Task: estimate the r²SCAN+rVV10 result for TiTeSe4 (C2/m).
Answer: unit cell volume 302.3 Å³, number of atoms in the cell 12 and volume per atom 25.19 Å³

Task: estimate the DFT-r2SCAN result for tetragonal Cu1 Ga3 Lu1 (I-4m2).
Answer: unit cell volume 170.2 Å³ and number of atoms in the cell 10